EAM (force field) run on L10 NiPd finished: bulk modulus K = 155 GPa
r²SCAN run on orthorhombic Sr₂Cu₃Ge (Fmmm) finished: interband ε_2 at 0.5 eV = 26, interband ε_2 at 0.75 eV = 26, interband ε_2 at 1 eV = 37, interband ε_2 at 1.25 eV = 31, interband ε_2 at 1.5 eV = 28, interband ε_2 at 2 eV = 11